Simulation summary

Na3TeF7 (Cm, No. 8) by r2SCAN+rVV10 → net magnetic moment per formula unit 0.00 μB
scandium(III) selenide (Sc2Se3) (Fddd, No. 70) by DFT (r2SCAN) → net magnetic moment per formula unit 0.00 μB
LuZn5 (P6/mmm) by DFT (r2SCAN) → net magnetic moment per formula unit 0.00 μB
VPtSe4 (P-3m1, No. 164) by PBE+D3(BJ) (remark: another spin order may be lower) → net magnetic moment per formula unit 1.23 μB
Al5Sb3Te3 (Pmm2, No. 25) by r2SCAN+rVV10 → net magnetic moment per formula unit 0.00 μB
Cr2SiMoC4 (P3m1, No. 156) by r2SCAN+SOC (remark: another spin order may be lower) → net magnetic moment per formula unit 4.31 μB
YRu2Ge2 (I4/mmm) by DFT (r2SCAN) → net magnetic moment per formula unit 0.00 μB
In3Se4 (Fd-3m, No. 227) by r2SCAN+rVV10 → net magnetic moment per formula unit 0.00 μB
Zn3BeTe4 (P-43m, No. 215) by r2SCAN0 → net magnetic moment per formula unit 0.00 μB
La3S4Br (Pnma, No. 62) by r2SCAN+rVV10 → net magnetic moment per formula unit 0.00 μB
potassium pentaselenide (K2Se5) (P2_12_12_1, No. 19) by r2SCAN+rVV10 → net magnetic moment per formula unit 0.00 μB
copper ferrite (CuFe2O4) (Cm, No. 8) by DFT (r2SCAN) → net magnetic moment per formula unit 5.00 μB
hafnium silicon selenide (HfSiSe) (P4/nmm, No. 129) by DFT (r2SCAN) → net magnetic moment per formula unit 0.00 μB
IrZn2Sb (P2_1/c, No. 14) by r2SCAN+rVV10 → net magnetic moment per formula unit 0.00 μB
Cs2Be17NiHf18Te18 (C2) by r2SCAN+rVV10 → net magnetic moment per formula unit 0.00 μB
La3NiInS7 (P6_3, No. 173) by DFT (r2SCAN) → net magnetic moment per formula unit 0.00 μB
(NH4)8(ClO4)(IO4)7 (C2) by HSE06+D3 → net magnetic moment per formula unit 0.00 μB
Mg6As (Pmmn, No. 59) by DFT (r2SCAN) → net magnetic moment per formula unit 0.00 μB
Na2ZnNb4O8 (R-3m) by hybrid DFT (HSE06) → net magnetic moment per formula unit 0.00 μB
Ti3W2N6 (Cmmm, No. 65) by DFT (r2SCAN) → net magnetic moment per formula unit 0.00 μB
cesium hexafluoroscandate (Cs3ScF6) (P4/mnc, No. 128) by r2SCAN+rVV10 → net magnetic moment per formula unit 0.00 μB
Tl2ReBr6 (C2/m, No. 12) by hybrid DFT (HSE06) (remark: not the ground state) → net magnetic moment per formula unit 3.00 μB
Tb5BiTe5 (C2/m, No. 12) by r2SCAN+rVV10 (remark: 4f moments left out) → net magnetic moment per formula unit 0.00 μB
SrTa2O6 (Amm2) by DFT (r2SCAN) → net magnetic moment per formula unit 0.00 μB